r2SCAN meta-GGA run on hexagonal ordered KW1.5Mo1.5S3 (space group P-6, No. 174) finished: unit-cell volume = 302.1 Å³, number of atoms in the cell = 14
r2SCAN meta-GGA run on B13C2 (space group R-3m) finished: unit cell volume (hexagonal axes, 45 atoms) = 333.8 Å³
GFN1-xTB (tight binding) run on Ti2Mo2S3Se5 (space group P3m1) (remark: doubtful: it relaxed to a cell whose proportions differ from the given one's by over 8%) finished: volume of the conventional unit cell = 227.2 Å³, number of formula units Z = 1
PET-MAD-S 1.6 (machine-learned potential) run on Ag2In2Zr2TeSe5 (space group Pm) finished: cell volume V = 316.9 Å³, number of formula units Z = 1, volume per atom = 26.41 Å³
r2SCAN+D3(BJ)-ATM run on tetragonal La3AuZn2 (space group P4/mmm, No. 123) finished: conventional cell volume = 156.9 Å³, number of formula units Z = 1
r2SCAN meta-GGA run on tetragonal ScCo4Ga3 (space group P4/mmm, No. 123) finished: volume of the unit cell (Z = 1) = 99.76 Å³
DFT (PBEsol) run on cubic Fe3ZnAl4 (space group Im-3m, No. 229) finished: volume of the conventional unit cell = 191.8 Å³, number of atoms in the cell = 16, volume per atom = 11.99 Å³
DFT (PBE) run on B27 titanium monosilicide finished: cell volume (8 atoms) = 119.3 Å³
r2SCAN meta-GGA run on orthorhombic CrO2 (chromium dioxide) (space group Pnma, No. 62) finished: conventional cell volume = 124.0 Å³, number of formula units Z = 4
DFT (PBE) run on orthorhombic Ni3Fe (space group Pmmn, No. 59) finished: cell volume (8 atoms) = 88.73 Å³, volume per atom = 11.09 Å³
DFT (PBEsol) run on tetragonal W8Cr (space group I4/mmm, No. 139) finished: unit cell volume = 274.7 Å³, number of formula units Z = 2, volume per atom = 15.26 Å³
DFT (PBE) run on orthorhombic Cs3TaTe4 (space group Cmc2_1, No. 36) finished: unit cell volume (32 atoms) = 1625 Å³
DFT (PBE) run on hydrophilite (calcium chloride) finished: unit cell volume (Z = 2) = 175.2 Å³, volume per atom = 29.20 Å³
PET-OMat-S (machine-learned potential) run on Ti3TaCu2 (space group P4/mmm) finished: unit cell volume = 93.90 Å³, number of atoms in the cell = 6
r2SCAN+rVV10 run on cubic FeCu7 (space group Fm-3m, No. 225) (remark: not the ground state) finished: unit cell volume = 367.3 Å³, number of atoms in the cell = 32
PET-OMat-S (machine-learned potential) run on monoclinic NaFeS2O8 (space group C2/m, No. 12) finished: unit-cell volume (24 atoms) = 313.3 Å³
r2SCAN+rVV10 run on Y3ScO6 (space group R-3) finished: unit-cell volume (hexagonal axes) = 840.0 Å³, number of formula units Z = 6, volume per atom = 14.00 Å³
r2SCAN meta-GGA run on ScTlGeCl6 (space group P312) finished: unit-cell volume (9 atoms) = 272.1 Å³
SevenNet-0 (machine-learned potential) run on orthorhombic TiPtSi2 (space group Cmcm, No. 63) (remark: doubtful: it relaxed to a cell whose proportions differ from the given one's by over 8%) finished: volume of the unit cell (16 atoms) = 254.8 Å³, volume per atom = 15.93 Å³
r2SCAN+rVV10 run on orthorhombic InSb3 (space group Amm2, No. 38) finished: volume of the unit cell (Z = 2) = 236.0 Å³
r2SCAN+rVV10 run on cubic Na2LiAs (space group F-43m, No. 216) finished: cell volume = 305.8 Å³, number of formula units Z = 4, volume per atom = 19.11 Å³
AM05 run on rhombohedral C4Si (space group R-3m, No. 166) finished: unit cell volume (hexagonal axes) = 225.4 Å³, number of formula units Z = 6, volume per atom = 7.513 Å³
r2SCAN meta-GGA run on orthorhombic Y9Sn4S10 (space group Cmmm, No. 65) finished: cell volume = 1085 Å³, number of formula units Z = 2
r2SCAN meta-GGA run on Ag2ZrSn (space group P4/mmm) finished: volume of the unit cell (Z = 1) = 80.12 Å³